Task: estimate the GGA-PBE result for triclinic ordered Sn0.125Ge0.125Si0.75 (#1).
Answer: unit-cell volume (8 atoms) 179.9 Å³

Task: estimate the PET-OMat-S (machine-learned potential) result for tetragonal Mg2LaPd2 intermetallic (#139).
Answer: unit-cell volume (10 atoms) 218.2 Å³

Q: What does r2SCAN+D4 give for BTe (R-3m)?
A: The unit-cell volume (hexagonal axes, 12 atoms) is 250.4 Å³ and the volume per atom is 20.86 Å³.

Q: What does GGA-PBE give for monoclinic AlGa4PSb4 (#8)?
A: The unit-cell volume is 560.6 Å³, the number of atoms in the cell is 20 and the volume per atom is 28.03 Å³.

Task: estimate the mBEEF result for rhombohedral CuCPS (#160).
Answer: unit-cell volume (hexagonal axes, Z = 3) 242.9 Å³

Q: What does PBEsol+D3(BJ) give for cubic lithium cadmium chloride Li6CdCl8 (#225)?
A: The unit-cell volume (Z = 4) is 1032 Å³.

Q: What does r2SCAN+SOC give for AlN (Fm-3m)?
A: The unit-cell volume (Z = 4) is 65.68 Å³.

Task: estimate the r²SCAN result for orthorhombic platinum germanide PtGe (#36).
Answer: unit-cell volume 410.2 Å³ and number of atoms in the cell 24

Task: estimate the r²SCAN result for Zn24PaV15O64 (Cm).
Answer: unit-cell volume 2336 Å³ and number of formula units Z 2

Q: What does MACE-MPA-0 (machine-learned potential) give for tetragonal rubidium yttrium fluoride Rb3YF6 (#139)?
A: The unit-cell volume (Z = 2) is 506.7 Å³.

Task: estimate the GGA-PBEsol result for hexagonal NbAuAl intermetallic (#194).
Answer: unit-cell volume 98.37 Å³ and number of formula units Z 2

Q: What does r2SCAN+rVV10 give for tetragonal ZrSiS (#129)?
A: The unit-cell volume (6 atoms) is 101.8 Å³ and the volume per atom is 16.97 Å³.

Task: estimate the r2SCAN+rVV10 result for tetragonal cesium lithium zinc sulfide CsLiZnS2 (#119).
Answer: unit-cell volume 226.0 Å³ and number of atoms in the cell 10

Task: estimate the r2SCAN+U result for orthorhombic chromium tungsten oxide CrWO4 (#65).
Answer: unit-cell volume 128.3 Å³ and number of atoms in the cell 12

Q: What does r²SCAN give for rhombohedral IrB3S3 (#160)?
A: The unit-cell volume (hexagonal axes) is 256.6 Å³, the number of atoms in the cell is 21 and the volume per atom is 12.22 Å³.

Q: What does r2SCAN+SOC give for KTlH2Br4 (I422)?
A: The unit-cell volume (Z = 2) is 445.1 Å³.